DFT results

Formula & Symmetry & observed & Functional & Remark & Theoretical least direct gap [eV] \\
\hline
Cs$_{2}$GeP$_{2}$ & Ibam & - & HSE06 hybrid DFT & - & 2.40 \\
CaGa$_{2}$F$_{6}$ & P2$_{1}$/c & - & r2SCAN meta-GGA & - & 5.98 \\
SbAsP$_{2}$Se$_{6}$ & P1 & - & HSE06 hybrid DFT & - & 1.53 \\
Ba2PuTaO6 & Fm-3m & - & HSE06 hybrid DFT & - & 1.97 \\
TlNdS$_{2}$ & Fd$\bar{3}$m & - & HSE06 hybrid DFT & 4f levels left out & 2.45 \\
alpha-TiNBr & - & - & HSE06 hybrid DFT & - & 1.60 \\
Tl$_{4}$WO$_{5}$ & P2$_{1}$ & - & HSE06 hybrid DFT & - & 2.97 \\
LiGeI$_{3}$ & P3m1 & - & HSE06 hybrid DFT & - & 2.47 \\
HgPd$_{2}$F$_{6}$ & P2$_{1}$/m & - & r2SCAN meta-GGA & - & 1.61 \\
Mn2V4O13 & C2/m & - & r2SCAN+U & - & 1.14 \\
Na$_{8}$Ta$_{2}$S$_{9}$ & P$\bar{1}$ & - & r2SCAN meta-GGA & - & 2.54 \\
BaSnS$_{2}$ & C2/c & BaSnS2 (monoclinic, P21/c): band gap 2.4 eV & HSE06 hybrid DFT & - & 1.78 \\